Computed values

[AM05+U] CuCdGaO3 [P3m1]: unit cell volume (Z = 1) = 66.03 Å³
[DFT-PBEsol] monoclinic Au2CoRh [C2/m, no. 12]: unit cell volume = 117.7 Å³, number of formula units Z = 2
[DFT-PBEsol] RbTlSc2S4 [P-6m2]: unit cell volume (Z = 1) = 182.3 Å³
[rev-vdW-DF2] orthorhombic Al3CuRu2 [Cmmm, no. 65]: unit cell volume = 160.5 Å³, number of formula units Z = 2
[SCAN+rVV10] trigonal Al2InPt9 [P-3m1, no. 164]: unit cell volume (12 atoms) = 175.3 Å³
[r2SCAN+D3(BJ)] 1T-NbS2 [P-3m1]: unit cell volume (3 atoms) = 58.00 Å³
[PET-OMAD-S (machine-learned potential)] cubic Mo2RuW [Fm-3m, no. 225]: unit cell volume (16 atoms) = 240.7 Å³
[SevenNet-l3i5 (machine-learned potential)] WC-type tungsten mononitride: unit cell volume (Z = 1) = 20.79 Å³
[r2SCAN+D3(BJ)] ZnSe [Fm-3m]: unit cell volume = 147.3 Å³, number of atoms in the cell = 8, volume per atom = 18.42 Å³
[DFT (r2SCAN)] α-bismuth triborate: unit cell volume (20 atoms) = 251.4 Å³, volume per atom = 12.57 Å³
[DFT (r2SCAN)] PdSbO4 [Pnc2]: unit cell volume (Z = 2) = 136.8 Å³
[WC] cubic CMgSn3 [Pm-3m, no. 221]: unit cell volume = 108.5 Å³, number of atoms in the cell = 5
[r2SCAN+rVV10] Sc2TaS5 [P-3]: unit cell volume = 1316 Å³, number of formula units Z = 8
[PET-OMat-S (machine-learned potential)] orthorhombic Cd6S4SeSn2Te3 [Fmm2, no. 42]: unit cell volume = 1616 Å³, number of formula units Z = 4, volume per atom = 25.25 Å³
[HSE06+D3] triclinic As4Au4S3Se [P1, no. 1]: unit cell volume = 267.6 Å³, number of atoms in the cell = 12
[DFT-PBEsol] tetragonal KNa2PS4 [I-42m, no. 121]: unit cell volume = 392.7 Å³, number of atoms in the cell = 16